DFT results

Calculations on the (10-14) facet of rhombohedral UHfC2 (space group R-3m, rhombohedral) with DFT (r2SCAN) yield a work function of 2.63 eV.